Task: estimate the HISS result for CoZn intermetallic (Pmmn) (remark: doubtful: it relaxed to a cell whose proportions differ from the given one's by over 8%).
Answer: unit cell volume (4 atoms) 53.85 Å³

Q: What does PET-MAD-S 1.6+D3(BJ) (machine-learned potential) give for As₂PbSi (R3m)?
A: The unit cell volume (hexagonal axes, 12 atoms) is 349.6 Å³.

Q: What does r2SCAN meta-GGA give for Nb3Ti2Mo2 (R-3m)?
A: The unit cell volume (hexagonal axes, Z = 3) is 354.4 Å³.

Q: What does r2SCAN+rVV10 give for Y2CoSi2 (C2/m)?
A: The unit cell volume (20 atoms) is 374.6 Å³ and the volume per atom is 18.73 Å³.

Task: estimate the r2SCAN meta-GGA result for Mn3PtO (P-4m2).
Answer: unit cell volume (Z = 1) 67.31 Å³

Q: What does DFT-LDA give for BiInSb₂Te₆ (Cm)?
A: The unit cell volume (20 atoms) is 627.3 Å³.

Q: What does CHGNet 0.3.0 (machine-learned potential) give for Mo2Rh3 (P-3m1)?
A: The unit cell volume (Z = 2) is 149.7 Å³.

Task: estimate the r2SCAN meta-GGA result for barium bismuth copper sulfide (BaBiCuS₃) (P4/nmm).
Answer: unit cell volume 289.2 Å³ and number of formula units Z 2

Task: estimate the GGA-PBEsol result for thulium telluride (Tm₂Te) (P6₃/mmc).
Answer: unit cell volume (Z = 2) 172.9 Å³

Q: What does r2SCAN meta-GGA give for sodium iron aluminum hydride (NaFeAlH₆) (P312)?
A: The unit cell volume (Z = 1) is 79.92 Å³.

Task: estimate the MS2 result for orthorhombic S₂Si (Ibam).
Answer: unit cell volume 341.3 Å³ and number of atoms in the cell 12

Task: estimate the HSE06 hybrid DFT result for Sc2S3 (Pnma).
Answer: unit cell volume 369.2 Å³, number of atoms in the cell 20 and volume per atom 18.46 Å³

Q: What does SCAN give for ordered In₀.₇₅Ga₀.₂₅P (P4̄3m)?
A: The unit cell volume (8 atoms) is 193.8 Å³.

Task: estimate the r2SCAN+rVV10 result for delafossite CuGaO₂ (R3̄m).
Answer: unit cell volume (hexagonal axes) 129.5 Å³ and number of atoms in the cell 12

Task: estimate the DFT-LDA result for zinc-blende GaAs (F-43m).
Answer: unit cell volume (8 atoms) 175.8 Å³

Task: estimate the r2SCANh result for Ga₂GeO₅ (Pnnm).
Answer: unit cell volume (32 atoms) 389.4 Å³

Task: estimate the r2SCAN+rVV10 result for gallium phosphide (Ga₃P₄) (P1).
Answer: unit cell volume 1404 Å³ and number of formula units Z 10

Q: What does r2SCAN meta-GGA give for PdAu₃Sn₆ intermetallic (P3m1)?
A: The unit cell volume (Z = 1) is 236.1 Å³.

Q: What does GGA-PBEsol give for matlockite (ClFPb)?
A: The unit cell volume (Z = 2) is 118.6 Å³.

Task: estimate the PBEsol+D3(BJ)-ATM result for molybdenum rhenium sulfide (MoReS₄) (P6̄m2).
Answer: unit cell volume 97.02 Å³ and number of atoms in the cell 6

Q: What does GGA-PBE give for rubidium platinum carbide (Rb₂PtC₂) (P3̄m1)?
A: The unit cell volume is 135.9 Å³ and the number of formula units Z is 1.

Q: What does r2SCAN+rVV10 give for CuAl₅ intermetallic (Cmcm)?
A: The unit cell volume is 359.0 Å³ and the number of atoms in the cell is 24.

Task: estimate the rigid-ion Morse (force field) result for alpha-cristobalite O₂Si (P4₁2₁2).
Answer: unit cell volume (Z = 4) 159.3 Å³ and volume per atom 13.27 Å³

Task: estimate the DFT-LDA result for CO₂-III.
Answer: unit cell volume 141.2 Å³, number of formula units Z 4 and volume per atom 11.77 Å³

Q: What does GGA-PBEsol give for manganese nitride (MnN) (P6̄2m)?
A: The unit cell volume is 52.90 Å³, the number of formula units Z is 3 and the volume per atom is 8.816 Å³.

Task: estimate the HSE06+D3 result for copper scandium telluride (CuScTe₂) (P3m1).
Answer: unit cell volume (4 atoms) 98.84 Å³

Task: estimate the r2SCAN+rVV10 result for ordered Cs₀.₆₂₅K₀.₃₇₅Cl (R3̄m).
Answer: unit cell volume (hexagonal axes) 1785 Å³ and number of atoms in the cell 48

Q: What does PET-OMat-S (machine-learned potential) give for Y3Sc2In3N8 (Cm)?
A: The unit cell volume is 426.0 Å³, the number of formula units Z is 2 and the volume per atom is 13.31 Å³.

Task: estimate the r2SCAN+D4 result for Bi₂C₂HfSc₂ (R3̄m).
Answer: unit cell volume (hexagonal axes, Z = 3) 414.3 Å³ and volume per atom 19.73 Å³

Q: What does r2SCAN+U give for Rb2FeO4 (P-3m1)?
A: The unit cell volume is 267.5 Å³ and the number of atoms in the cell is 14.

Task: estimate the PET-OMat-S (machine-learned potential) result for Cd₃Se₂SnTe₂ (P4mm) (remark: doubtful: it relaxed to a cell whose proportions differ from the given one's by over 8%).
Answer: unit cell volume (Z = 1) 227.4 Å³

Q: What does MACE-MPA-0 (machine-learned potential) give for Zr₂Nb₉ intermetallic (C2/m)?
A: The unit cell volume (Z = 2) is 420.6 Å³.